DFT results

compound, symmetry, method, "computed gap in the Hubbard-I limit, where it is zero or a 4f level sets it [eV]"
USi, Imma, PBEsol with Hubbard-I f levels, 0.0